Computed values

r²SCAN+rVV10 with HSE06 band edges run on anorpiment (As2S3) in P-1, As on S's site, site 2i at 0.5 0.12 0.76 finished: zero-phonon line for hole capture in charge state -1 = 1.43 eV, reorganisation energy λ for hole capture by a centre of charge -1 = 0.47 eV, average phonon energy for hole capture in charge state -1 = 18 meV, Huang–Rhys factor (lower bound) for hole capture in the -1 charge state = 26.3, classical energy barrier for hole capture by multiphonon emission at charge -1 = 0.48 eV, photoluminescence peak energy for radiative recombination of a valence-band hole with the defect in charge state -1 = 0.95 eV
PET-OMat-S (machine-learned potential) run on infinite-layer SrCuO2, Re atom occupying a Sr lattice site (ReSr), 1 in 8 finished: ΔE_sub = 4.83 eV
DFT (r2SCAN) run on hexagonal Sr2Pb3O8 in P63mc finished: V/N = 17.0 Å3/atom
a dielectric-dependent hybrid+SOC run on KTa0.5Nb0.5O3/Sr0.5Pb0.5TiO3 on KTa0.5Nb0.5O3(001) finished: hole barrier from KTa0.5Nb0.5O3 into Sr0.5Pb0.5TiO3 = -0.947 eV, calculated band gap of KTa0.5Nb0.5O3 = 3.288 eV, calculated band gap of Sr0.5Pb0.5TiO3 = 2.620 eV
r²SCAN+rVV10 run on monoclinic BaSeS3 in P21/m finished: conduction-band effective mass at 3° from the a axis = 0.36 m0, effective mass of electrons along the crystallographic b axis = 0.40 m0, conduction-band effective mass at 3° from the normal to the (001) plane = 0.93 m0
r²SCAN+U run on orthorhombic RbNpWO6 in Imma finished: largest on-site spin moment (sphere-integrated) = 1.81 μ_B, altermagnetic stabilisation energy, min E_other − min EAM = -2.1 meV per magnetic atom
PET-MAD-S 1.6 (machine-learned potential) run on orthorhombic CaTl2Bi2 in Cmcm (remark: doubtful: it relaxed to a cell whose proportions differ from the given one's by over 8%) finished: shear modulus (VRH average) = 11.22 GPa, Young's modulus E in the Hill approximation = 29.75 GPa, E − E(P63/mmc) = -82.23 meV atom⁻¹, VRH Poisson's ratio = 0.326, longitudinal sound speed in the polycrystalline material = 2.180 km/s, shear sound speed (polycrystalline) = 1.107 km/s
DFT (r2SCAN) run on orthorhombic ZrPd4Sn in Cmmm finished: partial DOS of Zr 4d states at EF per eV and Zr atom = 0.86, partial DOS of Pd 4d states at EF per eV and Pd atom = 0.18, partial DOS of Sn 5s states at EF per eV and Sn atom = 0.041, partial DOS of Sn 5p states at EF per eV and Sn atom = 0.38
r²SCAN+rVV10 run on orthorhombic EuYAgTe3 in Cmcm finished: Eu-site μ_spin magnitude (incl. SOC) = 6.89 μ_B, net spin moment μS from a spin-orbit calculation = 6.98 μB per formula unit
DFT (r2SCAN) run on orthorhombic La2Rh2AuSi3 in Amm2 finished: mean Bader basin volume V_Bader of La = 20.8 Å^3, mean Bader basin volume V_Bader of Rh = 19.3 Å^3, mean Bader basin volume V_Bader of Au = 26.2 Å^3, mean Bader basin volume V_Bader of Si = 16.5 Å^3
DFT (r2SCAN) run on monoclinic La2ScIn2 in C2/m (remark: metallic, and in good metals electrons carry most of the heat) finished: Pugh's ductility index (B/G) = 2.02, longitudinal speed of sound = 3.73 km/s, shear-wave speed cs = 2.04 km/s, average sound velocity = 2.27 km/s, Debye characteristic temperature = 215 K, minimum phonon thermal conductivity = 0.44 W m⁻¹ K⁻¹
PBEsol+DMFT at 600 K with a fixed double counting, paramagnetic run on Mn3Al10 in P63/mmc finished: paramagnetic DMFT band gap = 0.0 eV, m*/m_band (DMFT) = 2.25, γ per formula unit (DMFT) = 73.1 mJ/(mol K²), maximum root-mean-square z component of the instantaneous local moment in DMFT = 2.19 μ_B, largest long-time local moment (z component, paramagnetic DMFT) = 1.09 μ_B